r²SCAN predicts that Ir2 Li1 Ta1 in Fm-3m, cubic has a −ε′/ε″ (633 nm) of 0.33, a solar energy absorption of an opaque layer of 41 %, a visible light transmittance of a 10 nm film of 30 % and an average imaginary part of the interband relative permittivity (800–2500 nm) of 53.